Computed values

trigonal F6GeRb2 by r2SCAN → C_V at 50 K 63.0 J/(mol K), C_V at 100 K 109.8 J/(mol K), C_V at 200 K 163.8 J/(mol K), C_V at 298 K 189.9 J/(mol K), C_V at 600 K 214.2 J/(mol K), C_V at 1000 K 220.5 J/(mol K)
Ge6HfMn6 in P6/mmm by r2SCAN → C_V at 50 K 62 J/(mol K), C_V at 100 K 177 J/(mol K), C_V at 200 K 272 J/(mol K), C_V at 298 K 298 J/(mol K), C_V at 600 K 317 J/(mol K), C_V at 1000 K 322 J/(mol K)
C16H18Cs2N4O12V2 in P-1 by r2SCAN+rVV10 → C_V at 50 K 151 J/(mol K), C_V at 100 K 275 J/(mol K), C_V at 200 K 464 J/(mol K), C_V at 298 K 616 J/(mol K), C_V at 600 K 918 J/(mol K), C_V at 1000 K 1102 J/(mol K)
F5W in C2/c by r2SCAN+U+rVV10 → C_V at 50 K 37.8 J/(mol K), C_V at 100 K 69.6 J/(mol K), C_V at 200 K 104.4 J/(mol K), C_V at 298 K 121.8 J/(mol K), C_V at 600 K 141.0 J/(mol K), C_V at 1000 K 146.4 J/(mol K)
GeSiTi in Cmcm by r2SCAN → C_V at 50 K 9.0 J/(mol K), C_V at 100 K 32.4 J/(mol K), C_V at 200 K 58.2 J/(mol K), C_V at 298 K 66.6 J/(mol K), C_V at 600 K 72.6 J/(mol K), C_V at 1000 K 74.1 J/(mol K)
LiGaAs2O7 in C2 by r2SCAN → C_V at 50 K 29 J/(mol K), C_V at 100 K 80 J/(mol K), C_V at 200 K 155 J/(mol K), C_V at 298 K 196 J/(mol K), C_V at 600 K 246 J/(mol K), C_V at 1000 K 263 J/(mol K)
BiBr3 in C2/m by r2SCAN+rVV10 → C_V at 50 K 60.0 J/(mol K), C_V at 100 K 84.8 J/(mol K), C_V at 200 K 95.6 J/(mol K), C_V at 298 K 97.6 J/(mol K), C_V at 600 K 99.2 J/(mol K), C_V at 1000 K 99.6 J/(mol K) [experiment: BiBr3 (P21/c): heat capacity = 109 J/(mol K) (298 K)]
Fe2Li3O12P3 in R-3 by r2SCAN+U → C_V at 50 K 34 J/(mol K), C_V at 100 K 118 J/(mol K), C_V at 200 K 250 J/(mol K), C_V at 298 K 328 J/(mol K), C_V at 600 K 434 J/(mol K), C_V at 1000 K 472 J/(mol K)
N2O3Ti3 in Cmcm by r2SCAN → C_V at 50 K 11.2 J/(mol K), C_V at 100 K 46.4 J/(mol K), C_V at 200 K 108.0 J/(mol K), C_V at 298 K 143.2 J/(mol K), C_V at 600 K 181.6 J/(mol K), C_V at 1000 K 192.8 J/(mol K)
beta-O8U3 by r2SCAN+U → C_V at 50 K 46 J/(mol K), C_V at 100 K 114 J/(mol K), C_V at 200 K 191 J/(mol K), C_V at 298 K 226 J/(mol K), C_V at 600 K 260 J/(mol K), C_V at 1000 K 268 J/(mol K) [experiment: O8U3 (α, orthorhombic, Amm2): heat capacity = 56.97 cal/(mol K) (298 K)]
CsCrP2S7 in C2 by r2SCAN → C_V at 50 K 69 J/(mol K), C_V at 100 K 132 J/(mol K), C_V at 200 K 204 J/(mol K), C_V at 298 K 234 J/(mol K), C_V at 600 K 263 J/(mol K), C_V at 1000 K 270 J/(mol K)
Bi2Mg4O9 in P-3c1 by r2SCAN → C_V at 50 K 28 J/(mol K), C_V at 100 K 94 J/(mol K), C_V at 200 K 219 J/(mol K), C_V at 298 K 285 J/(mol K), C_V at 600 K 348 J/(mol K), C_V at 1000 K 364 J/(mol K)
BaNiO2 in Cmcm by r2SCAN+U → C_V at 50 K 20.4 J/(mol K), C_V at 100 K 40.0 J/(mol K), C_V at 200 K 66.8 J/(mol K), C_V at 298 K 81.2 J/(mol K), C_V at 600 K 94.4 J/(mol K), C_V at 1000 K 97.6 J/(mol K)
NaBrO3 in P213 by r2SCAN → C_V at 50 K 26.5 J/(mol K), C_V at 100 K 56.0 J/(mol K), C_V at 200 K 84.0 J/(mol K), C_V at 298 K 98.5 J/(mol K), C_V at 600 K 115.5 J/(mol K), C_V at 1000 K 121.0 J/(mol K)
MnOF in P41212 by r2SCAN+U → C_V at 50 K 6.0 J/(mol K), C_V at 100 K 22.5 J/(mol K), C_V at 200 K 47.1 J/(mol K), C_V at 298 K 59.1 J/(mol K), C_V at 600 K 70.2 J/(mol K), C_V at 1000 K 73.2 J/(mol K)
BaN8Si6 in Imm2 by r2SCAN → C_V at 50 K 22 J/(mol K), C_V at 100 K 64 J/(mol K), C_V at 200 K 150 J/(mol K), C_V at 298 K 218 J/(mol K), C_V at 600 K 315 J/(mol K), C_V at 1000 K 350 J/(mol K)